* BaF6Ge2(11-1) surface (space group C2/c), top layer F, then F (out of GeF), Ge (out of GeF) and F: r²SCAN E_surf 0.24 J/m2